Calculated properties

Sc3ZnN in Pm-3m, No. 221; PET-OMAD-S (machine-learned potential); volume of the unit cell 82.25 Å³; number of atoms in the cell 5
orthorhombic MoB; PET-MAD-S 1.6 (machine-learned potential); volume of the conventional unit cell (Z = 4) 82.50 Å³; volume per atom 10.31 Å³
B2 VRu in Pm-3m, No. 221; PET-OMat-S (machine-learned potential); unit cell volume (Z = 1) 27.16 Å³; volume per atom 13.58 Å³
K2Te in Fm-3m, No. 225; WC; unit cell volume 535.2 Å³; number of atoms in the cell 12
CsRb5Au2Br4 in C2/m, No. 12; BEEF-vdW; unit cell volume (24 atoms) 1127 Å³
WMoN2 in P3m1, No. 156; PET-OMat-S (machine-learned potential); unit cell volume (8 atoms) 81.54 Å³
TaSSe in P-6m2, No. 187; PBE+D3(BJ); unit cell volume (Z = 2) 117.6 Å³; volume per atom 19.59 Å³
La4PTe3 in Cmmm, No. 65; DFT (r2SCAN); cell volume (Z = 2) 523.1 Å³; volume per atom 32.70 Å³
Na2CsS3 in Amm2; DFT (PBE); unit-cell volume 744.1 Å³; number of atoms in the cell 24
PuTl3 in Pm-3m, No. 221; TM; unit-cell volume (Z = 1) 102.4 Å³
SiB in R3m, No. 160; DFT-LDA; conventional cell volume (hexagonal axes) 121.3 Å³; number of formula units Z 6
Cu5Fe2Cr3O10 in C2/m; r2SCAN+U; cell volume (Z = 2) 444.4 Å³